Simulation summary

Task: estimate the r²SCAN + SOC result for electrons in MgAs2 (I4122).
Answer: 900 K Seebeck coefficient when doped to 1e+18 carriers per cubic centimeter -501 μV K⁻¹, 900 K Seebeck coefficient when doped to 1e+19 carriers per cubic centimeter -317 μV K⁻¹ and 900 K Seebeck coefficient when doped to 1e+20 carriers per cubic centimeter -193 μV K⁻¹

Task: estimate the r²SCAN+U result for Mg2MnWO6 (R3).
Answer: E above hull 17 meV per atom and theoretical density 5.86 g/cm³

Q: What does r2SCAN give for HfAu4 (Pnma)?
A: The formation energy is -0.43 eV/atom.

Q: What does r2SCAN give for Zr$_3$RhGa$_3$Ge$_2$ (P-62m)?
A: The average QTAIM charge of Zr is 1.43 e, the average QTAIM charge of Rh is -1.30 e, the average QTAIM charge of Ga is -0.04 e and the average QTAIM charge of Ge is -1.43 e.

Q: What does r2SCAN give for YPdAuSi$_2$ (I-4m2)?
A: The mean atomic volume is 17.6 Å³/atom.

Q: What does r²SCAN with HSE06's shift give for amorphous TaAlO$_x$ (Ta:Al = 65:35) (remark: a learned potential made the glass)?
A: The calculated band gap energy by the Tauc method is 4.73 eV and the refractive index at a wavelength of 633 nm is 1.994.

Task: estimate the r2SCAN result for CaLa$_3$Mg (C2/m).
Answer: elastic stiffness C44 16.5 GPa, elastic stiffness C55 18.4 GPa, elastic stiffness C66 21.2 GPa, elastic stiffness C15 5.9 GPa, elastic stiffness C25 -5.4 GPa and elastic stiffness C35 -2.9 GPa

Task: estimate the the study of a defect in HSE06 (with r²SCAN+rVV10's lattice and size correction) result for a Ho atom occupying a Na lattice site in CsNa2AuS2 (Pnnm, No. 58).
Answer: donor level below the CBM (HSE06) 1.10 eV and deepest defect transition level measured from the nearer of the VBM and CBM (HSE06) 1.10 eV

Q: What does r2SCAN give for FeRh7 (Fm-3m)?
A: The minimum swap energy ΔE$_{swap}$ over pairs of unlike atoms is 0.44 eV.

Q: What does HSE06 give for AgIn$_2$AsTe$_2$ (I-4m2)?
A: The calculated lowest direct bandgap is 0.49 eV, the calculated electronic band gap E$_g$ with SOC included is 0.30 eV, the theoretical density is 5.75 g/cm³ and the formation energy ΔE$_{cp}$ relative to the most competing phases is 13 meV per atom.

Task: estimate the PBEsol result for WCrO$_4$ (Immm).
Answer: formation energy -2.08 eV/atom

Task: estimate the r2SCAN result for Mn$_2$Pd$_6$Pt (C2/m).
Answer: logarithmic volume derivative of the magnetic moment 0.33 and bulk modulus (K) 170 GPa

Q: What does r2SCAN give for HfWTc$_2$ (110) (Fm-3m)?
A: The E$_{surf}$ is 2.95 J m⁻².

Q: What does HSE06 give for F vacancy in AcSF (P4/nmm)?
A: The E(+/0) - E$_{VBM}$ is 2.70 eV and the E$_{CBM}$ - E(+/0) is 0.21 eV.

Q: What does r²SCAN with HSE06 band edges give for Ta on Cu's site in sulvanite-type Cu3TaS4 (P-43m)?
A: The E(+/0) - E$_{VBM}$ is 1.41 eV, the E$_{CBM}$ - E(+/0) is 1.51 eV, the E(0/-) - E$_{VBM}$ is 2.50 eV and the E$_{CBM}$ - E(0/-) is 0.42 eV.

Task: estimate the HISS+SOC result for MoPt$_2$Ag (110) (P4/mmm) (5.9 Å film).
Answer: WF 4.79 eV

Q: What does r2SCAN give for NaNdS2 (R-3m) (remark: 4f levels left out)?
A: The calculated lowest direct bandgap is 3.13 eV.

Task: estimate the r²SCAN+U+rVV10 result for K$_3$Fe$_2$Br$_8$ (P-1).
Answer: largest spin magnetic moment in an atom-centered sphere 3.74 μB

Q: What does HSE06 + SOC give for electrons in IrSiTe (P21/c)?
A: The 600 K Seebeck coefficient when doped to 1e+18 carriers per cubic centimeter is -733 μV K⁻¹, the 600 K Seebeck coefficient when doped to 1e+19 carriers per cubic centimeter is -535 μV K⁻¹, the 600 K Seebeck coefficient when doped to 1e+20 carriers per cubic centimeter is -339 μV K⁻¹ and the 600 K Seebeck coefficient when doped to 1e+21 carriers per cubic centimeter is -157 μV K⁻¹.

Task: estimate the r²SCAN with HSE06 band edges result for the Se self-interstitial (Se$_{\mathrm{i}}$) in Be$_2$SeS (I-42d).
Answer: E(2+/+) - E$_{VBM}$ 0.65 eV, E$_{CBM}$ - E(2+/+) 3.04 eV, E(+/0) - E$_{VBM}$ 0.83 eV and E$_{CBM}$ - E(+/0) 2.86 eV

Q: What does r²SCAN+rVV10 give for Ba$_2$MgBiAs (Cmc2$_1$) (at 300 K)?
A: The median v$_g$ (heat carriers, lowest-κ direction) is 1.2 km s⁻¹ and the median lifetime of phonons carrying heat along the worst-conducting direction is 26 ps.

Q: What does r2SCAN give for MgZn$_{14}$Ga (Amm2)?
A: The Zn 3d partial density of states at the Fermi level per eV per Zn atom is 0.006, the Ga 4s partial density of states at the Fermi level per eV per Ga atom is 0.10 and the Ga 4p partial density of states at the Fermi level per eV per Ga atom is 0.34.

Q: What does r²SCAN shifted to the HSE06 gap + SOC give for Na$_2$HgI$_4$ (Fd-3m)?
A: The zero-frequency electronic refractive index is 2.07, the high-frequency relative permittivity is 4.28, the RI at 589 nm is 2.28, the direct absorption onset at α = 1 μm⁻¹ is 2.00 eV, the calculated absorption onset energy minus bandgap is 0.04 eV and the direct absorption onset at α = 10 μm⁻¹ is 2.98 eV.

Q: What does HSE06 give for a random alloy of Ba1.8Ca0.2CuO3 (Immm)?
A: The calculated band-gap energy is 2.57 eV.